Computed values

Crystal & Symmetry & Method & Remark & Result \\
\hline
RuZrCaO6 & #163 & r2SCAN & - & total magnetic moment 2.00 μB per formula unit \\
ErKPo2 & #194 & HSE06 & another spin order may be lower & net moment 3.0 μB per formula unit \\
GdRhGa & Cmcm & PBEsol & another spin order may be lower & total spin moment per formula unit 7.21 μB \\
B5C36N5 & #1 & r2SCAN & - & magnetic moment per formula unit 0.00 μB \\
Rb2NiTeO6 & P-3m1 & r2SCAN+U & - & magnetic moment 0.00 μB/formula unit \\
Cd3MgCo2O6 & P31m & r2SCAN & not the ground state & net moment 6.03 μB/formula unit \\
MnTiCl6 & R-3 & PBEsol & another spin order may be lower & magnetic moment per formula unit 5.00 μB \\
YMnNi & C2/m & r2SCAN & the magnetic order is undecided & net moment 0.00 μB per formula unit \\
NbFeS4 & #10 & LDA & another spin order may be lower & net magnetic moment 0.85 μB per formula unit \\
Y2GeP & #63 & r2SCAN & - & net moment per formula unit 0.00 μB \\
Ga3Co4Cr4 & #139 & r2SCAN & - & net magnetic moment per formula unit 0.00 μB \\
ThPI & #129 & r2SCAN+rVV10 & - & total magnetic moment 0.00 μB/formula unit \\
Nb2Fe21B6 & Fm-3m & r2SCAN & - & total spin moment per formula unit 47.03 μB \\
PdCrSc2Si3 & #62 & PBE & - & total spin moment per formula unit 0.00 μB \\
RuLuSi3 & #65 & r2SCAN & - & magnetic moment 0.00 μB per formula unit \\
NaSn2As2 & R-3m & LDA & - & total spin moment 0.00 μB per formula unit \\